[TPSS] WRu3Si2 (space group P4/mmm): volume of the conventional unit cell = 79.09 Å³, number of formula units Z = 1